{"formula": "ZnZrSb2", "sg": "Amm2, #38", "xc": "DFT-r2SCAN", "states at the Fermi level [per eV per atom]": 0.53}
{"formula": "AlMnTa", "sg": "R-3m, #166", "xc": "DFT-r2SCAN", "states at the Fermi level [per eV per atom]": 0.54}
{"formula": "Cr2MnNi9", "sg": "P4/mmm", "xc": "DFT-r2SCAN", "states at the Fermi level [per eV per atom]": 1.04}
{"formula": "Al4ZnRh", "sg": "I41/amd, #141", "xc": "DFT-r2SCAN", "states at the Fermi level [per eV per atom]": 0.37}
{"formula": "Zn4CuCa2Si3", "sg": "P-4m2, #115", "xc": "DFT-r2SCAN", "states at the Fermi level [per eV per atom]": 0.24}
{"formula": "NiLaSi2", "sg": "Cmcm, #63", "xc": "DFT-r2SCAN", "states at the Fermi level [per eV per atom]": 0.41}
{"formula": "Hf2CoAs2", "sg": "P63/mmc", "xc": "DFT-r2SCAN", "states at the Fermi level [per eV per atom]": 0.26}
{"formula": "Ru3Ta2Zr", "sg": "P4/mmm, #123", "xc": "DFT-r2SCAN", "states at the Fermi level [per eV per atom]": 0.65}
{"formula": "Zn9Au2Ca3", "sg": "Immm, #71", "xc": "DFT-r2SCAN", "states at the Fermi level [per eV per atom]": 0.36}
{"formula": "SnDy3C", "sg": "Pm-3m, #221", "xc": "DFT-r2SCAN", "states at the Fermi level [per eV per atom]": 0.40}
{"formula": "tantalum diphosphide (TaP2)", "sg": "C2/m, #12", "xc": "DFT-r2SCAN", "states at the Fermi level [per eV per atom]": 0.048}
{"formula": "Al5Ca3", "sg": "Cmcm, #63", "xc": "DFT-r2SCAN", "states at the Fermi level [per eV per atom]": 0.28}
{"formula": "Mg4Pt3Au", "sg": "P4/mmm", "xc": "DFT-r2SCAN", "states at the Fermi level [per eV per atom]": 0.22}
{"formula": "InAu2CuTe4", "sg": "I-42m, #121", "xc": "r²SCAN+rVV10", "states at the Fermi level [per eV per atom]": 0.56}
{"formula": "CdPdTi", "sg": "P4/nmm, #129", "xc": "DFT-r2SCAN", "states at the Fermi level [per eV per atom]": 0.62}
{"formula": "Ga4Cu6Sr", "sg": "P-6m2, #187", "xc": "DFT-r2SCAN", "states at the Fermi level [per eV per atom]": 0.36}
{"formula": "Sn2Rh2La", "sg": "P4/nmm, #129", "xc": "DFT-r2SCAN", "states at the Fermi level [per eV per atom]": 0.63}
{"formula": "CuHf2C", "sg": "Cmcm, #63", "xc": "DFT-r2SCAN", "states at the Fermi level [per eV per atom]": 0.47}
{"formula": "Hf5Mn4Pd", "sg": "P4/mmm", "xc": "DFT-r2SCAN", "states at the Fermi level [per eV per atom]": 0.58}
{"formula": "BaCo2Al3", "sg": "Cmcm", "xc": "DFT-r2SCAN", "states at the Fermi level [per eV per atom]": 0.57}
{"formula": "manganese (Mn)", "sg": "Cmcm, #63", "xc": "DFT-r2SCAN", "states at the Fermi level [per eV per atom]": 0.72}
{"formula": "Sc2Mg6Zr", "sg": "P6/mmm", "xc": "DFT-r2SCAN", "states at the Fermi level [per eV per atom]": 0.90}
{"formula": "SnInMg2", "sg": "P4/mmm, #123", "xc": "DFT-r2SCAN", "states at the Fermi level [per eV per atom]": 0.37}
{"formula": "CoMgScY", "sg": "P4mm, #99", "xc": "DFT-r2SCAN", "states at the Fermi level [per eV per atom]": 0.31}
{"formula": "dizirconium silicide (Zr2Si)", "sg": "Pnma, #62", "xc": "DFT-r2SCAN", "states at the Fermi level [per eV per atom]": 0.73}
{"formula": "Pd7Y3", "sg": "C2/m, #12", "xc": "DFT-r2SCAN", "states at the Fermi level [per eV per atom]": 0.32}
{"formula": "SnPdY", "sg": "Pnma, #62", "xc": "DFT-r2SCAN", "states at the Fermi level [per eV per atom]": 0.43}
{"formula": "Ir2MoTi3", "sg": "P4/mmm, #123", "xc": "DFT-r2SCAN", "states at the Fermi level [per eV per atom]": 0.65}
{"formula": "Pd5Sb2", "sg": "C2/m", "xc": "DFT-r2SCAN", "states at the Fermi level [per eV per atom]": 0.42}
{"formula": "Ga7In2", "sg": "P-31m, #162", "xc": "DFT-r2SCAN", "states at the Fermi level [per eV per atom]": 0.36}
{"formula": "Sr2Au3Al6", "sg": "P-62m", "xc": "DFT-r2SCAN", "states at the Fermi level [per eV per atom]": 0.34}
{"formula": "ZnCu2Sc2", "sg": "Immm, #71", "xc": "DFT-r2SCAN", "states at the Fermi level [per eV per atom]": 0.76}